Nb5Sb4 in I4/m was studied in r²SCAN, where its density of states at the Fermi level with spin-orbit coupling equals 0.45 per eV per atom.

Within r²SCAN, Rb4Au7Sn2 in R-3m is found to have a density of states at the Fermi level with spin-orbit coupling of 0.25 per eV per atom.

Within r²SCAN, WRu5 in Amm2 is found to have a density of states at the Fermi level with spin-orbit coupling of 0.87 per eV per atom and a cohesive energy with SOC of 6.35 eV atom⁻¹.

Within r²SCAN, ScHfZr2 in R3m is found to have a density of states at the Fermi level with spin-orbit coupling of 1.08 per eV per atom and a cohesive energy with SOC of 5.26 eV atom⁻¹.

Within r²SCAN, Co2TiSn in P63/mmc is found to have a density of states at the Fermi level with spin-orbit coupling of 0.20 per eV per atom.

Within r²SCAN, LaIr2As2 in P4/nmm is found to have a density of states at the Fermi level with spin-orbit coupling of 0.53 per eV per atom.

Sr3Ce2NpN6 in C2/m was studied in r²SCAN, where its density of states at the Fermi level with spin-orbit coupling equals 0.71 per eV per atom.

La2PtGe3 in Fmmm was studied in r²SCAN, where its density of states at the Fermi level with spin-orbit coupling equals 0.52 per eV per atom.

Y3Au2Ge4 in C2/m was studied in r²SCAN, where its density of states at the Fermi level with spin-orbit coupling equals 0.38 per eV per atom.

MnIr5Al6 in Cmmm was studied in r²SCAN, where its density of states at the Fermi level with spin-orbit coupling equals 0.18 per eV per atom and its cohesive energy with SOC equals 5.61 eV atom⁻¹.

Ni4CuSb in C2/m was studied in r²SCAN, where its density of states at the Fermi level with spin-orbit coupling equals 0.63 per eV per atom.

Within r2SCAN+rVV10, La2NTe in P4/nmm is found to have a density of states at the Fermi level with spin-orbit coupling of 0.45 per eV per atom.

Ni3Bi2 in Ibam was studied in r²SCAN, where its density of states at the Fermi level with spin-orbit coupling equals 0.98 per eV per atom.

Within r²SCAN, NaPt3O6 in Cmmm is found to have a density of states at the Fermi level with spin-orbit coupling of 0.21 per eV per atom and a cohesive energy with SOC of 4.24 eV atom⁻¹.

Hf6CoTe2 in P-62m was studied in r²SCAN, where its density of states at the Fermi level with spin-orbit coupling equals 0.51 per eV per atom.

Within r2SCAN+rVV10, AlSi2Te6 in C2/c is found to have a density of states at the Fermi level with spin-orbit coupling of 0.31 per eV per atom.

Within r²SCAN, SrLa7Cu4Sn4O24 in Pm is found to have a density of states at the Fermi level with spin-orbit coupling of 0.19 per eV per atom.

YIr3Cu2 in P6/mmm was studied in r²SCAN, where its density of states at the Fermi level with spin-orbit coupling equals 0.64 per eV per atom and its cohesive energy with SOC equals 5.52 eV atom⁻¹.

Within r²SCAN, Mg8IrBi2 in C2/m is found to have a density of states at the Fermi level with spin-orbit coupling of 0.32 per eV per atom.

PdPtCu3 in C2/m was studied in r²SCAN, where its density of states at the Fermi level with spin-orbit coupling equals 0.42 per eV per atom.

Ag6Ga8Sn in R-3 was studied in r²SCAN, where its density of states at the Fermi level with spin-orbit coupling equals 0.36 per eV per atom.

Within r²SCAN, TbCuSb2 in P4/nmm is found to have a density of states at the Fermi level with spin-orbit coupling of 0.31 per eV per atom.

Within r²SCAN, La3Pt8Ga in R3m is found to have a density of states at the Fermi level with spin-orbit coupling of 0.55 per eV per atom.

WPt3Cu2 in P4/mmm was studied in r²SCAN, where its density of states at the Fermi level with spin-orbit coupling equals 0.61 per eV per atom and its cohesive energy with SOC equals 5.35 eV atom⁻¹.

Cs3Na2Sb4 in C2/m was studied in r2SCAN+rVV10, where its density of states at the Fermi level with spin-orbit coupling equals 0.16 per eV per atom.

Sc4RuRh2Sn in R-3m was studied in r²SCAN, where its density of states at the Fermi level with spin-orbit coupling equals 0.37 per eV per atom.

V2FePt8 in C2/m was studied in r²SCAN, where its density of states at the Fermi level with spin-orbit coupling equals 0.79 per eV per atom and its cohesive energy with SOC equals 5.41 eV atom⁻¹.

FePd2Pt in P4/mmm was studied in r²SCAN, where its density of states at the Fermi level with spin-orbit coupling equals 0.75 per eV per atom.

Within r²SCAN, VW5Cr4 in P4/mmm is found to have a density of states at the Fermi level with spin-orbit coupling of 0.52 per eV per atom and a cohesive energy with SOC of 5.56 eV atom⁻¹.

Y2Pt4In3Ge in P-4m2 was studied in r²SCAN, where its density of states at the Fermi level with spin-orbit coupling equals 0.29 per eV per atom.

Within r2SCAN+rVV10, FrUZrTe5 in Pmma is found to have a density of states at the Fermi level with spin-orbit coupling of 0.37 per eV per atom.

Within r²SCAN, Ag3Au2Zn in Cmmm is found to have a density of states at the Fermi level with spin-orbit coupling of 0.27 per eV per atom.